{"formula": "SnGa3Ca4Ba4", "sg": "P1", "xc": "r²SCAN", "average nearest-neighbor distance around Sn (CN = 11) [Å]": 3.479}